DFT results

With r²SCAN, we obtain for the (31-3) surface of InAl3N4 (Cm) a surface formation energy of 1.98 J m⁻².
With r²SCAN+rVV10, we obtain for Rb2CdGeCl6 (Fm-3m) an effective mass of electrons of 0.32 mₑ.
With HSE06 + spin-orbit coupling, we obtain for Ba2Si (dibarium silicide) (Pnma) an undoped Seebeck coefficient at 300 K in the density-of-states scattering model of -299 μV/K, an undoped Seebeck coefficient at 600 K in the density-of-states scattering model of -154 μV/K and an undoped Seebeck coefficient at 900 K in the density-of-states scattering model of -128 μV/K.
With r²SCAN, we obtain for a SrCaPd2Zn(011) slab (Imm2) (top layer Ca, then Pd and, on the other side, top layer Sr, then Pd) a mean surface excess energy per unit area of 0.80 J m⁻² and a mean direction-averaged surface stress (tensile positive) of 1.2 N/m.
Calculations on HfNb (Imma) with r²SCAN yield a DOS at the Fermi level of 1.36 per eV per atom.
Calculations on Mg7Au (Fm-3m) with r²SCAN yield a mean Mg Bader volume of 17.1 Å^3 and a mean Au Bader volume of 45.7 Å^3.
With HSE, we obtain for K3CeBr6 (P21/c) a calculated min. direct gap of 4.85 eV.
Calculations on TiV4As3 (Pnma) with GGA-PBEsol yield an incompressibility of 173 GPa.
With r²SCAN, we obtain for Ca3RuS6 (R-3c) a density of 3.110 g/cc, an average distance from each atom to its closest neighbor of 2.521 Å, a unit-cell parameter a of 10.26 Å, a lattice parameter c of 14.55 Å and a Ca-site bond length averaged over the 8 nearest neighbours of 2.892 Å.
With r²SCAN, we obtain for SrCrZr2N4 (Cmcm) a ρλ product along the least favorable axis of 87.7 ×10⁻¹⁶ Ω m².
With r²SCAN, we obtain for Cu3Au-type LiAu3 a real dielectric function ε1(633 nm) of -15 and an imaginary part of the relative permittivity at 633 nm of 4.2.
Calculations on TiV4W (F-43m) (+2% biaxial strain in the (001) plane, other dimensions held) with r²SCAN yield a lowest optical-branch frequency at the BZ center (negative for an imaginary mode) of 106.2 cm⁻¹.
Calculations on Pa2O4F (R-3m) with r²SCAN yield a real dielectric function ε1(633 nm) of 3.8 and an imaginary part of the relative permittivity at 633 nm of 0.24.
Calculations on Cd8Te7Se (F-43m) with r²SCAN+rVV10 shifted to the HSE06 gap yield a static refractive index n(0) of 2.66, a clamped-ion dielectric permittivity ε(∞) of 7.10, an optical constant n at 589 nm of 2.91, a direct optical absorption onset E_onset at 1 μm⁻¹ of 1.42 eV, a calculated excess of the optical onset over the energy gap of 0.03 eV and a direct optical absorption onset E_onset at 10 μm⁻¹ of 2.80 eV.
Calculations on InAl3PSb3 (R3m) (-2% strain applied along the [11-20] axis) with PET-OMAD-S+D3(BJ) (machine-learned potential) (remark: without LO-TO splitting) yield a highest phonon wavenumber at q = 0 (without LO–TO splitting) of 426 cm⁻¹.
With r²SCAN+rVV10, we obtain for ZnMnIn4Se8 (P-4) a Néel temperature of 18 K, a TMF of 30 K, a Weiss constant θ of -38 K and an energy width of the spin-wave spectrum of 3.6 meV.
Calculations on the 193Ir Mössbauer spectrum of Zr6Ir5Pd (P2/m) with r²SCAN yield an average Mössbauer isomer shift (IS) referenced to iridium metal of 1.63 mm/s.
Calculations on valence-band holes in DyCu4In (F-43m) with HSE yield a thermopower at 900 K for a doping level of 1e+18 cm⁻³ of 27 μV/K, a thermopower at 900 K for a doping level of 1e+19 cm⁻³ of 31 μV/K, a thermopower at 900 K for a doping level of 1e+20 cm⁻³ of 67 μV/K and a thermopower at 900 K for a doping level of 1e+21 cm⁻³ of 152 μV/K.
With r²SCAN, we obtain for Ba3SrTaNbSe9 (P3m1) a calculated energy band gap of 0.35 eV.
With r²SCAN, we obtain for NdAlGe2O7 (P21/c) (temperature: 300 K) a phonon thermal conductivity of 6.2 W m⁻¹ K⁻¹, a monoisotopic lattice thermal conductivity of 6.2 W m⁻¹ K⁻¹, a lattice thermal conductivity at a grain size of 100 nm of 3.8 W m⁻¹ K⁻¹, a thermal diffusivity of the lattice of 2.5 mm²/s, an isochoric volumetric heat capacity of 2.43 MJ/(m³ K) and an anharmonic linewidth/frequency (heat-capacity-weighted, %) of 1.4.
Calculations on Ti4Co3 (R-3) with PET-OMat-S (machine-learned potential) yield a polycrystalline shear modulus in the Voigt-Reuss-Hill approximation of 46.59 GPa, an aggregate Young's modulus Y (VRH) of 126.2 GPa, a C11 of 211.6 GPa, a C12 of 115.4 GPa, a C13 of 109.8 GPa and a C33 of 206.9 GPa.
With r²SCAN, we obtain for Nb4VCrC2N4 (Cm) (biaxially strained by +3% in the (100) plane) a lowest optical-branch frequency at the BZ center (negative for an imaginary mode) of 160.7 cm⁻¹.
Calculations on BaSiAs2 (I-42d) (temperature: 600, bands: hse06, carriers: holes, doping: 19) with strained cells' levels (r²SCAN, without spin-orbit coupling) yield a deformation potential E_def of the valence band of 1.9 eV.
With r²SCAN, we obtain for Sc3WFe8 (R3m) a bare plasma frequency ωpl of 2.50 eV, a √⟨v_F²⟩ of 2.44 ×10⁵ m/s, a resistivity–mean free path product (ρλ) of 21.1 ×10⁻¹⁶ Ω m², a lowest plasma frequency ωp of 2.17 eV, a max. plasma freq. of 2.65 eV and a resistivity scaling figure of merit ρλ for the best axis of 19.1 ×10⁻¹⁶ Ω m².